Calculations on tetragonal ZrNbGe in I4/mmm, no. 139 with DFT-r2SCAN yield a density of 7.63 g/cm³, a cohesive energy of the solid of 6.11 eV/atom and a D(EF) of 0.45 per eV per atom.